hybrid DFT (HSE06) gives the Cd<sub>4</sub>BeS<sub>5</sub> (210) surface (space group I-4) (outermost layer S, subsurface Cd<sub>4</sub>BeS<sub>3</sub>, from the bulk band edges) a surface ionization energy of 6.74 eV.